{"formula": "tetragonal TaAsSe", "sg": "P4/nmm, tetragonal", "xc": "MACE-MPA-0 (machine-learned potential)", "volume per atom [Å³/atom]": 18.1}
{"formula": "Mn5Co6Ga", "sg": "P-3m1", "case": "(01-12) surface", "xc": "DFT (r2SCAN)", "work function Φ [eV]": 4.07}
{"formula": "R-3m LaCuO2(01-12) on P-421m BaSe3(100)", "xc": "r2SCAN+rVV10", "interfacial work of separation [J m⁻²]": 0.57, "smallest cross-interface atomic separation [angstrom]": 2.51, "interfacial dipole [eV]": -1.03}
{"formula": "triclinic Mg2MnNbO6", "sg": "P1, triclinic", "xc": "r2SCAN+U", "E_form [eV per atom]": -2.78}
{"formula": "orthorhombic Tl2Ta2O7", "sg": "Imma, orthorhombic", "xc": "DFT (r2SCAN)", "computed bandgap [eV]": 0.12}
{"formula": "C10H8N2Se", "sg": "P-1", "xc": "r2SCAN+rVV10", "ratio of bulk to shear moduli (K/G)": 1.88, "speed of longitudinal sound waves [km s⁻¹]": 3.43, "vt [km s⁻¹]": 1.91, "average sound velocity [km s⁻¹]": 2.13, "Debye temperature [K]": 292, "minimum lattice thermal conductivity κ_min [W m⁻¹ K⁻¹]": 0.86}
{"formula": "hexagonal La2Rh6As3", "sg": "P-62m, hexagonal", "xc": "DFT (r2SCAN)", "Vzz(La) [×10²¹ V/m²]": 6.88, "η of the EFG at La": 0.00, "magnitude of the La quadrupole coupling constant [MHz]": 34.3, "highest ν_NQR(La) [MHz]": 7.34, "Vzz(As) [×10²¹ V/m²]": -1.66, "η of the EFG at As": 0.51}
{"formula": "MgMn2Se3", "sg": "Immm", "xc": "DFT (r2SCAN)", "number of electrons in occupied 3d states per Mn atom": 5.3, "Mn 3d-band center vs. VBM (occupied states) [eV]": -2.98, "number of electrons in occupied 4p states per Se atom": 5.2, "Se 4p-band center vs. VBM (occupied states) [eV]": -2.96}